Calculated properties

| crystal | symmetry | theory | remark | result |
|---|---|---|---|---|
| tetragonal Bi1 Pt2 Y2 | P4/mbm | r2SCAN | - | Fermi-level density of states g(E_F) in the presence of SOC 0.48 per eV per atom |
| LuNbO4 | P4/nbm | PBEsol | doubtful | electron band mass 2.98 mₑ |
| trigonal Br6 Ca1 Cs1 Sb1 | P312 | PET-OMAD-S (machine-learned potential) | - | elastic stiffness c44 4.57 GPa; Hill-averaged Poisson ratio 0.355; longitudinal sound speed in the polycrystalline material 2.184 km s⁻¹; polycrystalline transverse sound velocity 1.036 km s⁻¹; Debye temperature derived from elastic moduli 100.4 K |
| triclinic Ba3 O16 Rb5 Sb3 W1 | P1 | r2SCAN | - | E_f -2.16 eV per atom |
| rhombohedral Al1 S1 Si1 | R-3m | TASK | - | calculated smallest vertical gap minus fundamental gap at the TASK level 1.37 eV |
| cubic F6 K1 Re1 | Fm-3m | WC | - | spin polarization ratio near the Fermi energy 100 %; largest local spin magnetic moment μ_spin 1.367 μ_B |
| monoclinic Ba2 Cu1 Ni4 Si4 | C2/m | r2SCAN | - | resistivity × MFP, worst axis 38.2 ×10⁻¹⁶ Ω m² |
| cubic Ag1 Cu4 Sc1 | F-43m | r2SCAN | - | R(450 nm) 52 %; R(550 nm) 57 %; R(633 nm) 62 %; R(650 nm) 61 % |
| 1L TiS3/Pd (100) | - | r2SCAN+rVV10 | - | work of adhesion W_adh for rigid separation 1.55 J/m2; sheet-to-surface distance 2.12 Å; contact work function 5.16 eV; ΔE_vac on adding the sheet -0.133 eV |
| monoclinic Ag1 Cu3 | C2/m | r2SCAN | - | resistivity × MFP, worst axis 8.22 ×10⁻¹⁶ Ω m² |
| orthorhombic Ga5 Ge1 Ru6 | Cmmm | r2SCAN | - | Bader partial charge averaged over Ru sites -0.54 e; Bader partial charge averaged over Ga sites 0.58 e; Bader partial charge averaged over Ge sites 0.37 e |
| tetragonal Br2 Cr1 F1 Tl1 | P4/mmm | r2SCAN+U+rVV10 | - | Br 4p orbital occupancy per atom 5.4; barycentre of the filled part of the Br 4p band referenced to the Fermi energy -4.01 eV; F 2p orbital occupancy per atom 5.7; barycentre of the filled part of the F 2p band referenced to the Fermi energy -6.69 eV |